At the DFT (LDA) level, cubic NiZnAs (space group No. 216) shows a cell volume (Z = 4) of 170.8 Å³.